Calculations on ScGa$_2$N$_3$ (Imm2) with PET-MAD, harmonic, on a structure that the potential relaxed and DFT didn't yield a ratio of the lowest phonon gap's upper edge to its lower (1 if there is no gap) by a learned potential of 1, a zero-point energy by a learned potential of 74.3 meV per atom and a vibrational entropy at 298 K by a learned potential of 97.8 J/(mol K).